compound, symmetry, theory, result
MgNiCo₂O₆, "P1̄, triclinic", r2SCAN+U, distance between the nearest cobalt and oxygen atoms 1.79 Å; distance between the nearest nickel and oxygen atoms 2.03 Å; distance between the nearest magnesium and oxygen atoms 2.05 Å
ZrSnF₆, "Fm3̄m, cubic", r2SCAN, distance between the nearest zirconium and fluorine atoms 2.02 Å; distance between the nearest tin and fluorine atoms 2.40 Å
Ag₂Sc₂PuS₆, "C2/m, monoclinic", r2SCAN, distance between the nearest silver and sulfur atoms 2.51 Å; distance between the nearest scandium and sulfur atoms 2.58 Å; distance between the nearest plutonium and sulfur atoms 2.67 Å
Rb₂NpPu₂S₆, "C2/m, monoclinic", r2SCAN+rVV10, distance between the nearest neptunium and sulfur atoms 2.71 Å; distance between the nearest plutonium and sulfur atoms 2.79 Å; distance between the nearest rubidium and sulfur atoms 3.35 Å